DFT results

r2SCAN+rVV10 run on rhombohedral Al2O3 (01-12) covered by orthorhombic Ca2Si (001) finished: W_sep = 1.14 J/m², shortest distance across the interface = 2.33 Å, interface dipole Δ = -0.381 eV
r2SCAN+rVV10 run on orthorhombic BaSiO3 (001) covered by orthorhombic Cu2SnTe3 (010) (remark: this method failed a lab check: work of separation) finished: W_sep = 0.354 J/m²
r2SCAN+rVV10 run on cubic GaP (111)B covered by rhombohedral Sb2Te3 (0001), fit 2 finished: W_sep = 0.758 J/m², shortest distance across the interface = 2.48 Å, interface dipole Δ = -0.691 eV
r2SCAN+rVV10 run on orthorhombic InPO4 (011) covered by hexagonal TaSi2 (10-11) (remark: this method failed a lab check: work of separation) finished: W_sep = 1.59 J/m²
r2SCAN+rVV10 run on Pd(111) on Hf-ended SrHfO3(010) (orthorhombic perovskite structure) (remark: this method failed a lab check: a work of adhesion's change between two substrates) finished: W_sep = 1.50 J/m², work of adhesion (lesser of the work of separation and twice the metal surface energy) = 1.50 J/m², angle of contact = 102 deg
r2SCAN+rVV10 run on cubic BaS (100) covered by cubic Ge (100) finished: W_sep = 0.55 J/m², shortest distance across the interface = 2.39 Å, interface dipole Δ = 1.30 eV
r2SCAN+rVV10 run on monoclinic HfS3 (001) covered by fcc Au (111), fit 2 (remark: this method failed a lab check: work of separation) finished: W_sep = 0.562 J/m²
r2SCAN+rVV10 run on L12 NbRh3 (111) covered by α-Ti3AlC2 (0001) finished: W_sep = 5.08 J/m², shortest distance across the interface = 2.46 Å, Φ(film) − Φ(substrate) = -0.406 eV
r2SCAN+rVV10 run on trigonal CaMg2Sb2 (0001) covered by orthorhombic Bi2O2S (021) finished: W_sep = 0.96 J/m², shortest distance across the interface = 1.92 Å
r2SCAN+rVV10 run on orthorhombic InSbS3 (001) covered by cubic CoSi2 (111) (remark: this method failed a lab check: work of separation) finished: W_sep = 1.00 J/m²
r2SCAN+rVV10 run on tetragonal Bi2O2Se (101) covered by tetragonal FePt (100) (remark: this method failed a lab check: work of separation) finished: W_sep = 1.27 J/m²
r2SCAN+rVV10 run on rhombohedral LiPb (11-20) covered by cubic PtSn2 (111) finished: W_sep = 0.97 J/m², shortest distance across the interface = 2.77 Å, Φ(film) − Φ(substrate) = 0.54 eV
r2SCAN+rVV10 run on cubic InAs (100) covered by monoclinic Ga2O3 (100) finished: W_sep = 0.65 J/m², shortest distance across the interface = 2.24 Å, interface dipole Δ = 0.15 eV
r2SCAN+rVV10 run on β-TeO3 (12-32) covered by cubic YSb (100) (remark: this method failed a lab check: work of separation) finished: W_sep = 2.90 J/m²
r2SCAN+rVV10 run on monoclinic SrNb2O6 (101) covered by fcc Pt (100) (remark: this method failed a lab check: work of separation) finished: W_sep = 1.24 J/m²
r2SCAN+rVV10 run on tetragonal Ba2CaWO6 (112) covered by perovskite LaLuO3 (001) finished: W_sep = 2.62 J/m², shortest distance across the interface = 1.96 Å, interface dipole Δ = -0.381 eV